Simulation summary

compound & symmetry & functional & result \\
\hline
triclinic Mg$_7$Zn$_{24}$SnO$_{32}$ & P1 & r2SCANh & total magnetization 0.00 μB per formula unit \\
rhombohedral Mg$_3$WO$_6$ & R$\bar{3}$ & r2SCAN+U & total magnetic moment 0.00 μB/formula unit \\